Simulation summary

Task: estimate the HSE06 result for the copper beryllium aluminum selenide CuBe2AlSe4 [I-4].
Answer: net moment 0.00 μB per formula unit

Task: estimate the r2SCAN result for intermetallic MnAu3 [P63/mmc].
Answer: net moment 0.00 μB per formula unit